When orthorhombic ordered NiSe<sub>0.5</sub>S<sub>0.5</sub> in Cmm2 is calculated with r2SCAN, the mean Ni Bader volume is 11.8 Å^3, the mean Se Bader volume is 24.4 Å^3 and the mean S Bader volume is 21.6 Å^3.